Calculated properties

[r2SCAN+SOC] SnNb2O6 (space group C2/c), electrons: Seebeck coefficient at 300 K and a carrier concentration of 1e+18 cm⁻³ = -694 μV K⁻¹, Seebeck coefficient at 300 K and a carrier concentration of 1e+19 cm⁻³ = -496 μV K⁻¹, Seebeck coefficient at 300 K and a carrier concentration of 1e+20 cm⁻³ = -300 μV K⁻¹, Seebeck coefficient at 300 K and a carrier concentration of 1e+21 cm⁻³ = -118 μV K⁻¹
[r2SCAN+rVV10] Tl2InPaSe4 (space group P2/m): EFG tensor eigenvalue V_zz for In = 3.17 ×10²¹ V/m², EFG asymmetry parameter η at the In site = 0.14, magnitude of C_Q(In) = 59.1 MHz, highest In NQR frequency = 9.83 MHz